DFT results

K3CoRh2Se6 (space group C2/m)
functional: r2SCAN
electric field gradient Vzz at Co: 0.59 ×10²¹ V/m²
Co quadrupolar asymmetry parameter ηQ: 0.14
absolute value of the nuclear quadrupole coupling constant of cobalt: 6.01 MHz
highest NQR transition frequency for Co: 1.29 MHz
electric field gradient Vzz at Rh: 1.76 ×10²¹ V/m²
Rh quadrupolar asymmetry parameter ηQ: 0.03

LaAg3Al2 (space group Cmcm)
functional: r2SCAN
bare plasma frequency ωpl: 3.50 eV
Fermi-surface rms average of vF: 4.77 ×10⁵ m/s
figure of merit ρ0λ: 20.3 ×10⁻¹⁶ Ω m²
min. plasma freq.: 3.25 eV
maximum plasma frequency: 3.83 eV
electrical resistivity times electron mean free path (ρ·λ) for transport along the best axis: 16.3 ×10⁻¹⁶ Ω m²

cesium manganese uranium sulfide (CsMnUS3) (space group Cmcm)
functional: r2SCAN+rVV10
Mn 3d contribution to N(EF) in states per eV per Mn atom: 0.23
U 6d contribution to N(EF) in states per eV per U atom: 0.30
U 5f contribution to N(EF) in states per eV per U atom: 0.57
S 3p contribution to N(EF) in states per eV per S atom: 0.032

MnCu2YSr2O7 (space group Ima2)
functional: r2SCAN+U
per-atom electron population of the occupied Y(4d) states: 1.2
mean energy of the filled yttrium 4d states measured from the valence band edge: -3.64 eV
per-atom electron population of the occupied Cu(3d) states: 9.2
mean energy of the filled copper 3d states measured from the valence band edge: -3.94 eV
per-atom electron population of the occupied Mn(3d) states: 5.0
mean energy of the filled manganese 3d states measured from the valence band edge: -3.32 eV